Computed values

* Cu<sub>2</sub>BiLa<sub>3</sub>O<sub>8</sub> (#99): r2SCAN+U electrons per atom (filled shells, Bi 6p) 1.3, band centre from the valence band top (filled shells, Bi 6p) -3.54 eV, electrons per atom (filled shells, Cu 3d) 9.3, band centre from the valence band top (filled shells, Cu 3d) -4.05 eV, electrons per atom (filled shells, O 2p) 4.9, band centre from the valence band top (filled shells, O 2p) -2.01 eV
* AlZnPdZr (#216): r2SCAN electrons per atom (filled shells, Zr 4d) 3.4, band centre from the Fermi level (filled shells, Zr 4d) -2.94 eV, electrons per atom (filled shells, Pd 4d) 9.2, band centre from the Fermi level (filled shells, Pd 4d) -4.18 eV, electrons per atom (filled shells, Zn 3d) 9.9, band centre from the Fermi level (filled shells, Zn 3d) -8.15 eV
* SnInCa<sub>4</sub>N<sub>2</sub> (#38): r2SCAN electrons per atom (filled shells, In 5s) 1.4, band centre from the Fermi level (filled shells, In 5s) -5.26 eV, electrons per atom (filled shells, In 5p) 2.3, band centre from the Fermi level (filled shells, In 5p) -2.15 eV, electrons per atom (filled shells, Sn 5s) 1.6, band centre from the Fermi level (filled shells, Sn 5s) -7.15 eV
* Ba2PdTeO6 (C2/m): r2SCAN electrons per atom (filled shells, Te 5p) 1.2, band centre from the valence band top (filled shells, Te 5p) -6.19 eV, electrons per atom (filled shells, O 2p) 5.1, band centre from the valence band top (filled shells, O 2p) -3.17 eV
* Sn<sub>2</sub>Ti<sub>4</sub>BN (#164): r2SCAN electrons per atom (filled shells, B 2p) 2.7, band centre from the Fermi level (filled shells, B 2p) -2.12 eV, electrons per atom (filled shells, N 2p) 4.1, band centre from the Fermi level (filled shells, N 2p) -5.53 eV
* BiGeTe<sub>3</sub> (#12): r2SCAN+rVV10 electrons per atom (filled shells, Bi 6s) 2.0, band centre from the Fermi level (filled shells, Bi 6s) -10.99 eV, electrons per atom (filled shells, Bi 6p) 2.6, electrons per atom (filled shells, Ge 4s) 1.9, band centre from the Fermi level (filled shells, Ge 4s) -7.14 eV, electrons per atom (filled shells, Ge 4p) 2.2
* Y5Co2In2 (P-1): r2SCAN electrons per atom (filled shells, In 5p) 2.4, band centre from the Fermi level (filled shells, In 5p) -1.78 eV
* RbVF<sub>4</sub>·2H<sub>2</sub>O (#15): r2SCAN+U electrons per atom (filled shells, Rb 4p) 6.0, band centre from the valence band top (filled shells, Rb 4p) -9.75 eV, electrons per atom (filled shells, V 3d) 3.0, band centre from the valence band top (filled shells, V 3d) -2.22 eV, electrons per atom (filled shells, O 2p) 5.0, band centre from the valence band top (filled shells, O 2p) -5.57 eV
* A-site-ordered perovskite Fe<sub>4</sub>Cu<sub>3</sub>TbO<sub>12</sub>: r2SCAN+U electrons per atom (filled shells, O 2p) 5.0, band centre from the valence band top (filled shells, O 2p) -3.02 eV
* CrPd<sub>3</sub>S<sub>4</sub> (#215): r2SCAN electrons per atom (filled shells, Pd 4d) 9.0, band centre from the Fermi level (filled shells, Pd 4d) -3.26 eV, electrons per atom (filled shells, Cr 3d) 5.2, band centre from the Fermi level (filled shells, Cr 3d) -3.05 eV, electrons per atom (filled shells, S 3p) 4.4, band centre from the Fermi level (filled shells, S 3p) -4.56 eV
* ThNa<sub>2</sub>KF<sub>8</sub> (#119): r2SCAN electrons per atom (filled shells, F 2p) 5.5, band centre from the Fermi level (filled shells, F 2p) -1.16 eV
* Mo<sub>5</sub>O<sub>12</sub>F<sub>3</sub> (#1): r2SCAN+U electrons per atom (filled shells, Mo 4d) 3.4, band centre from the valence band top (filled shells, Mo 4d) -5.62 eV, electrons per atom (filled shells, O 2p) 4.7, band centre from the valence band top (filled shells, O 2p) -4.37 eV, electrons per atom (filled shells, F 2p) 5.6, band centre from the valence band top (filled shells, F 2p) -5.25 eV